Simulation summary

Q: What does r2SCAN+U+rVV10 give for NaTl$_2$VCl$_6$ (space group C2/m)?
A: The shortest V–Cl bond length is 2.39 angstrom, the shortest Na–Cl bond length is 2.70 angstrom and the shortest Tl–Cl bond length is 3.20 angstrom.